First-principles data

formula	symmetry	method	result
FeGaRh₂	I4/mmm	DFT-r2SCAN	unit-cell volume (8 atoms) 107.4 Å³
Nb3In	P4/mmm	DFT-PBEsol	unit-cell volume (Z = 1) 73.39 Å³
Ca₃CdF₈	Pm-3m	DFT-PBE	unit-cell volume 167.4 Å³; number of atoms in the cell 12; volume per atom 13.95 Å³
In4AlN4As	R3m	DFT-PBEsol	unit-cell volume (hexagonal axes) 492.8 Å³; number of formula units Z 3
Bi₁₈Cs₂N₁₈Zr₂₇	P3m1	DFT-r2SCAN	unit-cell volume 1468 Å³; number of atoms in the cell 65
ordered ZnS₀.₈Se₀.₂	Immm	MACE-MPA-0 (machine-learned potential)	unit-cell volume 341.7 Å³; number of atoms in the cell 20
HfO₁₂Pb₄SnZr₂	I4mm	SevenNet-0 (machine-learned potential)	unit-cell volume (40 atoms) 590.2 Å³
trigonal KLiO₄S	-	DFT-r2SCAN	unit-cell volume (Z = 2) 196.8 Å³; volume per atom 14.06 Å³